First-principles data

Formula & Space group & Functional & Remark & Result \\
\hline
Ag$_2$LiPS$_4$ & I$\bar{4}$2m, no. 121 & r2SCAN+SOC & - & spin-splitting energy ΔE (VB) 7 meV; linear-in-k valence-band spin-splitting parameter 0.22 eV Å; magnitude of the conduction-band spin splitting 0.00 meV \\
Sr2HfO4 & Pbam & r2SCAN & - & formation energy per atom -3.41 eV atom⁻¹ \\
As$_2$BaO$_8$V & C2/m, no. 12 & r2SCAN+U & - & shear modulus G 40.8 GPa; Young's modulus 99.4 GPa; lateral contraction ratio ν 0.22; density 4.47 g/cm3; bulk modulus 51.5 GPa; universal anisotropic index 0.79 \\
CsCl-type TlY & Pm$\bar{3}$m, no. 221 & PBEsol & without LO-TO splitting & ω$_{max}$(Γ) 102 cm-1 \\